First-principles data

DFT (r2SCAN) gives Sr3In2Sn4 [C2/m] an E_hull of 62 meV atom⁻¹, a cohesive energy Ec of 3.14 eV/atom, a total density of states (TDOS) at EF of 0.38 per eV per atom, an unrenormalized Sommerfeld coefficient γ0 of 8.10 mJ/(mol K²), a mass density of 5.43 g cm⁻³ and a formation energy with SOC of -0.566 eV/atom. DFT (r2SCAN) gives Hf10Ga6N [P-31m] an E_hull of 0.0 meV atom⁻¹, a cohesive energy Ec of 5.75 eV/atom, a total density of states (TDOS) at EF of 0.77 per eV per atom, an unrenormalized Sommerfeld coefficient γ0 of 30.8 mJ/(mol K²), a mass density of 11.92 g cm⁻³ and a formation energy with SOC of -0.724 eV/atom. r2SCAN+rVV10 predicts that Tl2MnUTe4 [P2/m] has an E_hull of 27 meV atom⁻¹, a cohesive energy Ec of 3.66 eV/atom, a total density of states (TDOS) at EF of 0.23 per eV per atom, an unrenormalized Sommerfeld coefficient γ0 of 4.40 mJ/(mol K²), a mass density of 7.75 g cm⁻³ and a formation energy with SOC of -0.608 eV/atom. DFT (r2SCAN) predicts that La2Ag4Al5 [Fmmm] has an E_hull of 76 meV atom⁻¹, a cohesive energy Ec of 3.73 eV/atom, a total density of states (TDOS) at EF of 0.35 per eV per atom, an unrenormalized Sommerfeld coefficient γ0 of 9.0 mJ/(mol K²) and a mass density of 6.04 g cm⁻³. DFT (r2SCAN) predicts that BaNi3Si2 [C2/m] has an E_hull of 96 meV atom⁻¹, a cohesive energy Ec of 4.66 eV/atom, a total density of states (TDOS) at EF of 0.62 per eV per atom, an unrenormalized Sommerfeld coefficient γ0 of 8.76 mJ/(mol K²) and a mass density of 5.88 g cm⁻³. DFT (r2SCAN) predicts that Ni4CuAl [P-1] has an E_hull of 82 meV atom⁻¹, a cohesive energy Ec of 4.55 eV/atom, a total density of states (TDOS) at EF of 0.80 per eV per atom, an unrenormalized Sommerfeld coefficient γ0 of 11.28 mJ/(mol K²) and a mass density of 8.18 g cm⁻³. DFT (r2SCAN) gives Sr2RhIr2 [Immm] an E_hull of 13 meV atom⁻¹, a cohesive energy Ec of 4.98 eV/atom, a total density of states (TDOS) at EF of 0.46 per eV per atom, an unrenormalized Sommerfeld coefficient γ0 of 5.45 mJ/(mol K²), a mass density of 9.72 g cm⁻³ and a formation energy with SOC of -0.321 eV/atom. DFT (r2SCAN) gives Rh2CrGe [I4/mmm] an E_hull of 0.0 meV atom⁻¹, a cohesive energy Ec of 5.01 eV/atom, a total density of states (TDOS) at EF of 0.37 per eV per atom, an unrenormalized Sommerfeld coefficient γ0 of 3.48 mJ/(mol K²) and a mass density of 10.08 g cm⁻³. DFT (r2SCAN) gives ScZr4Pt5Sn5 [R3m] an E_hull of 5 meV atom⁻¹, a cohesive energy Ec of 5.91 eV/atom, a total density of states (TDOS) at EF of 0.29 per eV per atom, an unrenormalized Sommerfeld coefficient γ0 of 10.3 mJ/(mol K²), a mass density of 10.12 g cm⁻³ and a formation energy with SOC of -1.135 eV/atom. DFT (r2SCAN) gives Hf2NiAs2 [P63/mmc] an E_hull of 11 meV atom⁻¹, a cohesive energy Ec of 5.59 eV/atom, a total density of states (TDOS) at EF of 0.13 per eV per atom, an unrenormalized Sommerfeld coefficient γ0 of 1.50 mJ/(mol K²), a mass density of 11.05 g cm⁻³ and a formation energy with SOC of -0.968 eV/atom. r2SCAN+rVV10 gives Y4SiSbTe2 [P2/m] an E_hull of 11 meV atom⁻¹, a cohesive energy Ec of 5.19 eV/atom, a total density of states (TDOS) at EF of 0.26 per eV per atom, an unrenormalized Sommerfeld coefficient γ0 of 4.88 mJ/(mol K²), a mass density of 5.57 g cm⁻³ and a formation energy with SOC of -1.435 eV/atom. DFT (r2SCAN) gives PdPt3B2 [Pm] an E_hull of 0.0 meV atom⁻¹, a cohesive energy Ec of 5.89 eV/atom, a total density of states (TDOS) at EF of 0.21 per eV per atom, an unrenormalized Sommerfeld coefficient γ0 of 3.00 mJ/(mol K²), a mass density of 15.16 g cm⁻³ and a formation energy with SOC of -0.270 eV/atom. DFT (r2SCAN) gives HfNbMo2 [P4/mmm] an E_hull of 94 meV atom⁻¹, a cohesive energy Ec of 6.06 eV/atom, a total density of states (TDOS) at EF of 1.12 per eV per atom, an unrenormalized Sommerfeld coefficient γ0 of 10.56 mJ/(mol K²), a mass density of 11.06 g cm⁻³ and a formation energy with SOC of -0.050 eV/atom. DFT (r2SCAN) gives Mg3Au2In3 [P-62m] an E_hull of 22 meV atom⁻¹, a cohesive energy Ec of 2.76 eV/atom, a total density of states (TDOS) at EF of 0.32 per eV per atom, an unrenormalized Sommerfeld coefficient γ0 of 6.08 mJ/(mol K²), a mass density of 8.16 g cm⁻³ and a formation energy with SOC of -0.370 eV/atom. DFT (r2SCAN) gives Ca5Rh2 [C2/m] an E_hull of 46 meV atom⁻¹, a cohesive energy Ec of 3.33 eV/atom, a total density of states (TDOS) at EF of 0.61 per eV per atom, an unrenormalized Sommerfeld coefficient γ0 of 10.08 mJ/(mol K²) and a mass density of 3.35 g cm⁻³. DFT (r2SCAN) predicts that Y2ZnIn3 [P63/mmc] has an E_hull of 50 meV atom⁻¹, a cohesive energy Ec of 3.36 eV/atom, a total density of states (TDOS) at EF of 0.43 per eV per atom, an unrenormalized Sommerfeld coefficient γ0 of 6.06 mJ/(mol K²) and a mass density of 6.77 g cm⁻³. DFT (r2SCAN) gives Y5PtSe4 [I4/mmm] an E_hull of 56 meV atom⁻¹, a cohesive energy Ec of 5.51 eV/atom, a total density of states (TDOS) at EF of 0.53 per eV per atom, an unrenormalized Sommerfeld coefficient γ0 of 12.5 mJ/(mol K²), a mass density of 6.56 g cm⁻³ and a formation energy with SOC of -1.869 eV/atom. DFT (r2SCAN) predicts that Ti2IrZn5 [Pbam] has an E_hull of 66 meV atom⁻¹, a cohesive energy Ec of 3.30 eV/atom, a total density of states (TDOS) at EF of 0.50 per eV per atom, an unrenormalized Sommerfeld coefficient γ0 of 9.36 mJ/(mol K²), a mass density of 8.81 g cm⁻³ and a formation energy with SOC of -0.316 eV/atom. DFT (r2SCAN) gives AgPdO(AsO4) [C2/c] an E_hull of 58 meV atom⁻¹, a cohesive energy Ec of 3.75 eV/atom, a total density of states (TDOS) at EF of 0.14 per eV per atom, an unrenormalized Sommerfeld coefficient γ0 of 2.64 mJ/(mol K²) and a mass density of 6.24 g cm⁻³. DFT (r2SCAN) predicts that La6CoNiSn2 [I4/mmm] has an E_hull of 53 meV atom⁻¹, a cohesive energy Ec of 4.43 eV/atom, a total density of states (TDOS) at EF of 0.49 per eV per atom, an unrenormalized Sommerfeld coefficient γ0 of 11.6 mJ/(mol K²), a mass density of 6.48 g cm⁻³ and a formation energy with SOC of -0.477 eV/atom. DFT (r2SCAN) gives Y3Cr8Al28 [C2/m] an E_hull of 53 meV atom⁻¹, a cohesive energy Ec of 3.85 eV/atom, a total density of states (TDOS) at EF of 0.36 per eV per atom, an unrenormalized Sommerfeld coefficient γ0 of 33.1 mJ/(mol K²) and a mass density of 3.75 g cm⁻³. DFT (r2SCAN) predicts that La5PtAg2 [Pbam] has an E_hull of 48 meV atom⁻¹, a cohesive energy Ec of 4.32 eV/atom, a total density of states (TDOS) at EF of 1.12 per eV per atom, an unrenormalized Sommerfeld coefficient γ0 of 21.04 mJ/(mol K²), a mass density of 7.64 g cm⁻³ and a formation energy with SOC of -0.436 eV/atom. DFT (r2SCAN) gives Ti5Ga6 [Immm] an E_hull of 96 meV atom⁻¹, a cohesive energy Ec of 4.10 eV/atom, a total density of states (TDOS) at EF of 0.50 per eV per atom, an unrenormalized Sommerfeld coefficient γ0 of 13.0 mJ/(mol K²) and a mass density of 6.20 g cm⁻³. DFT (r2SCAN) predicts that Sr3ZnSn3 [C2/m] has an E_hull of 32 meV atom⁻¹, a cohesive energy Ec of 3.06 eV/atom, a total density of states (TDOS) at EF of 0.17 per eV per atom, an unrenormalized Sommerfeld coefficient γ0 of 2.87 mJ/(mol K²), a mass density of 5.20 g cm⁻³ and a formation energy with SOC of -0.689 eV/atom.